Simulation summary

| Formula | Space group | Method | Remark | Result |
|---|---|---|---|---|
| AlB₂P₂Sb | P3m1 | LDA | - | volume of the conventional unit cell 97.42 Å³; number of formula units Z 1 |
| ordered In₀.₄Ga₀.₄Al₀.₂P | Cm | PBEsol | - | volume of the conventional unit cell (20 atoms) 443.0 Å³ |
| S₄Sc₃Y | Pm3̄m | revTPSS | - | volume of the conventional unit cell 148.4 Å³; number of atoms in the cell 8; volume per atom 18.55 Å³ |
| rock-salt SrS | Fm-3m | PBEsol | - | volume of the conventional unit cell (8 atoms) 213.6 Å³; volume per atom 26.70 Å³ |
| NaNiO₆Si₂ | C2/c | r²SCAN | - | volume of the conventional unit cell (Z = 4) 405.6 Å³ |
| Al₃MgPd₂ | P6/mmm | r²SCAN | - | volume of the conventional unit cell (Z = 3) 302.2 Å³; volume per atom 16.79 Å³ |
| LaS₂Tl | R3̄m | r2SCAN+rVV10 | - | volume of the conventional unit cell (hexagonal axes, 12 atoms) 346.3 Å³; volume per atom 28.86 Å³ |
| AlN₃Sr₃ | P6₃/m | HSE06 | - | volume of the conventional unit cell (Z = 2) 267.5 Å³; volume per atom 19.11 Å³ |
| LaLuNi4Ga2 | P-6m2 | WC | - | volume of the conventional unit cell (8 atoms) 131.6 Å³; volume per atom 16.46 Å³ |
| CdMg₅O₆ | P3̄m1 | PBEsol | - | volume of the conventional unit cell 119.4 Å³; number of formula units Z 1 |
| Hf₃Sn | Fm3̄m | PET-OMat-S (machine-learned potential) | - | volume of the conventional unit cell (16 atoms) 346.0 Å³; volume per atom 21.63 Å³ |
| Co₃Fe₂Pt₃ | P4̄m2 | SevenNet-l3i5 (machine-learned potential) | - | volume of the conventional unit cell 102.9 Å³; number of formula units Z 1; volume per atom 12.86 Å³ |
| SrMg5P4 | P-3m1 | r²SCAN | - | volume of the conventional unit cell (10 atoms) 212.2 Å³ |
| F₆RuTl | R3̄m | PBEsol | - | volume of the conventional unit cell (hexagonal axes) 391.0 Å³; number of formula units Z 3 |
| CdNi₄Yb | F4̄3m | HSE06 | - | volume of the conventional unit cell (24 atoms) 341.2 Å³; volume per atom 14.22 Å³ |
| Hg₂In₂Sr | I4/mmm | r²SCAN | - | volume of the conventional unit cell 271.7 Å³; number of formula units Z 2 |
| SSe₂TeZr₂ | P3m1 | PBE+D3(BJ) | - | volume of the conventional unit cell 148.5 Å³; number of formula units Z 1 |
| AuIr₅Y₆ | Cmmm | r²SCAN | - | volume of the conventional unit cell 490.6 Å³; number of atoms in the cell 24; volume per atom 20.44 Å³ |
| La2NiFeSi4 | Amm2 | PET-OMat-S (machine-learned potential) | - | volume of the conventional unit cell (Z = 2) 290.2 Å³ |
| MgS (magnesium sulfide) | P3m1 | PBEsol+D3(BJ) | - | volume of the conventional unit cell 359.0 Å³; number of atoms in the cell 16 |
| Be (beryllium) | P6₃/mmc | r²SCAN | - | volume of the conventional unit cell 15.84 Å³; number of atoms in the cell 2 |
| Al₅As₅InSb | Cm | r²SCAN | - | volume of the conventional unit cell (24 atoms) 612.6 Å³; volume per atom 25.53 Å³ |
| alpha-B | R-3m | PET-OMAD-S (machine-learned potential) | - | volume of the conventional unit cell (hexagonal axes) 258.0 Å³; number of atoms in the cell 36 |
| AsOSiV | Pmma | r²SCAN | doubtful | volume of the conventional unit cell 113.6 Å³; number of atoms in the cell 8; volume per atom 14.20 Å³ |
| W2Mo2SeTe7 | Pm | PBE+D3(BJ) | - | volume of the conventional unit cell (12 atoms) 288.3 Å³ |
| TiGe2O6 | C2 | SevenNet-0 (machine-learned potential) | - | volume of the conventional unit cell (18 atoms) 294.4 Å³ |
| ordered Zr₀.₅Hf₀.₅Si | Pmmm | PBE | - | volume of the conventional unit cell 71.94 Å³; number of atoms in the cell 4; volume per atom 17.99 Å³ |
| AuSTeY | R3̄m | r²SCAN | - | volume of the conventional unit cell (hexagonal axes, Z = 6) 612.5 Å³; volume per atom 25.52 Å³ |
| In₅NiZr₂ | P4₂/mnm | r²SCAN | - | volume of the conventional unit cell 685.4 Å³; number of atoms in the cell 32 |
| Al₂GaN₅SiZn | P2₁ | HSE06 | - | volume of the conventional unit cell 421.6 Å³; number of formula units Z 4 |
| Ba₈Bi₄Ga₃O₂₄Sc | I4/mmm | r²SCAN | - | volume of the conventional unit cell (80 atoms) 1129 Å³ |
| Mn₂NRh | P6̄m2 | SevenNet-0 (machine-learned potential) | - | volume of the conventional unit cell 43.79 Å³; number of formula units Z 1 |